First-principles data

At the r²SCAN level, a (10-10) slab of LaScPt2Ge2 [P-3m1] (3.8-Å-thick slab) shows a density of states within about 0.2 eV of the Fermi level of 1.097 states/eV per atom.